Computed values

Compound	Symmetry	Functional	Remark	Result
Ag2RaSiSe4	I222, No. 23	r²SCAN	-	volume of the unit cell 439.5 Å³; number of formula units Z 2
Ru2Dy3Ge3	Cmcm, No. 63	r²SCAN	-	volume of the unit cell (Z = 4) 637.1 Å³
Hf2CS	R3m, No. 160	GGA-PBEsol	-	volume of the unit cell (hexagonal axes, Z = 3) 173.5 Å³
TiY2Tl2S6	C2/m, No. 12	r²SCAN+rVV10	-	volume of the unit cell (22 atoms) 562.5 Å³
GaMn8	I4/mmm, No. 139	r²SCAN	doubtful: a missing or small moment may come from starting with too little spin, or none	volume of the unit cell 195.5 Å³; number of formula units Z 2; volume per atom 10.86 Å³
Pd14FeTi	P4/mmm, No. 123	r²SCAN	-	volume of the unit cell 236.3 Å³; number of formula units Z 1
PbSnNa2I6	P4/m, No. 83	GGA-PBE	-	volume of the unit cell 456.3 Å³; number of atoms in the cell 10; volume per atom 45.63 Å³
YAl4N5	C2/m	GGA-PBEsol	-	volume of the unit cell 193.4 Å³; number of formula units Z 2
GaTa3C2	P63/mmc, No. 194	r²SCAN	-	volume of the unit cell (Z = 2) 157.3 Å³
MoMg3O6	R3, No. 146	r²SCAN	-	volume of the unit cell (hexagonal axes) 312.6 Å³; number of atoms in the cell 30
BiCs2OF5	I4mm, No. 107	r²SCAN+D3(BJ)-ATM	-	volume of the unit cell (Z = 2) 396.5 Å³
Pd2CuO5	C2/c, No. 15	r²SCAN+U	-	volume of the unit cell 341.8 Å³; number of formula units Z 4; volume per atom 10.68 Å³
HgCdTe2	P3m1, No. 156	GGA-PBE	-	volume of the unit cell 146.7 Å³; number of formula units Z 1; volume per atom 36.67 Å³
Al2InP3	P3m1, No. 156	r²SCAN	-	volume of the unit cell 132.8 Å³; number of formula units Z 1
Cu4RbPoS2	P4/mmm, No. 123	r²SCAN	-	volume of the unit cell (Z = 1) 160.9 Å³
C15 ZrZn2	Fd-3m	r²SCAN	-	volume of the unit cell (Z = 8) 396.0 Å³; volume per atom 16.50 Å³
fcc gold	-	GGA-PBEsol	-	volume of the unit cell 67.90 Å³; number of atoms in the cell 4
AuNaF6	Fm-3m, No. 225	r²SCAN	-	volume of the unit cell (Z = 4) 580.2 Å³
SnHgAs2	I-42d, No. 122	r²SCAN+D3(BJ)+SOC	-	volume of the unit cell 446.1 Å³; number of formula units Z 4
Nb3V	Fm-3m, No. 225	r²SCAN	-	volume of the unit cell 270.0 Å³; number of atoms in the cell 16
B2NSb	P-6m2, No. 187	DFT-LDA	-	volume of the unit cell 59.56 Å³; number of atoms in the cell 4
Cu2TaSrAs3	P-4m2, No. 115	r²SCAN	-	volume of the unit cell 142.9 Å³; number of formula units Z 1
PdAg2O2	Immm, No. 71	GGA-PBEsol	-	volume of the unit cell 132.7 Å³; number of atoms in the cell 10
ScLaSi	P4/nmm, No. 129	mBEEF	-	volume of the unit cell 151.6 Å³; number of atoms in the cell 6; volume per atom 25.27 Å³
WTa3	Pm-3n, No. 223	r²SCAN	-	volume of the unit cell 142.2 Å³; number of atoms in the cell 8
Rh2ZnNiBi8	I4/mmm	r²SCAN	-	volume of the unit cell 613.1 Å³; number of formula units Z 2
OsOF3	P42/mnm	r²SCAN+rVV10	-	volume of the unit cell 250.2 Å³; number of atoms in the cell 20
silicon(IV) selenide (SiSe2)	P-3m1, No. 164	HSE06+D3(BJ)	-	volume of the unit cell 60.14 Å³; number of formula units Z 1
PbAgBr2Cl	Pm, No. 6	GGA-PBEsol	-	volume of the unit cell (5 atoms) 172.7 Å³
ZnMoW2	P4/nmm, No. 129	r²SCAN	-	volume of the unit cell (8 atoms) 124.1 Å³
Tl2ErYS4	P2/m	r²SCAN+rVV10	-	volume of the unit cell 203.6 Å³; number of atoms in the cell 8
Ta2Se5	Pmmn, No. 59	GGA-PBEsol	-	volume of the unit cell (Z = 2) 434.1 Å³; volume per atom 31.01 Å³